DFT results

Compound; Symmetry; System; Method; net magnetization [μ_B/atom]
MgWMo2N6; R3m; -; r2SCANh; 0.00
NaNb2CN2; P63/mmc; -; r2SCAN; 0.00
Co4Cu3; R-3m; (11-20) face, 3.7 Å thick film; r2SCAN; 1.11
FeCu2Zn; P4mm; -; r2SCAN; 0.67